## Fe2CuAl3 in P4/mmm
PBEsol+DMFT results
γ: 18.192 mJ/(mol K²)